DFT results

1. TlTmSe2 in R-3m: HSE06 ε∞ 7.25, refractive index 2.69, optical birefringence 0.162, sub-bandgap reflectance 0.210, electronic polarizability volume 17.9 Å³ per formula unit
2. Ca2BiF in P2_1/c, F 1s core level, reference: LiF, in space group 225: r²SCAN XPS binding energy shift 4.45 eV, initial-state contribution to the core-level shift 6.26 eV, screening contribution to the core-level shift -1.81 eV
3. LaMg8Pd4 in I4/mmm: r²SCAN 400–700 nm absorption cross section per volume of a sphere in water in the small-particle limit 26 μm²/μm³, 700–1350 nm absorption cross section per volume of a sphere in water in the small-particle limit 3.1 μm²/μm³
4. Ga2TeSe2 in Cc: r2SCAN+rVV10 and r2SCAN (remark: signs depend on the cell's orientation) piezoelectric matrix element d11 (strain-charge form) 3.4 pC/N, piezoelectric matrix element d12 (strain-charge form) 2.0 pC/N, piezoelectric matrix element d13 (strain-charge form) -1.7 pC/N, piezoelectric matrix element d15 (strain-charge form) 4.6 pC/N, piezoelectric matrix element d24 (strain-charge form) 5.9 pC/N, piezoelectric matrix element d26 (strain-charge form) 2.3 pC/N